Q: What does r²SCAN+rVV10 give for C28H20Br2HgN8O2 in P-1?
A: The avg. Bader charge (Hg) is 0.82 e, the avg. Bader charge (C) is 0.37 e, the avg. Bader charge (O) is -1.22 e, the avg. Bader charge (N) is -1.30 e, the avg. Bader charge (H) is 0.13 e and the avg. Bader charge (Br) is -0.47 e.

Q: What does r²SCAN+rVV10 give for the Bi2Sb (103) surface in I4/mmm, tetragonal?
A: The work function Φ is 4.32 eV.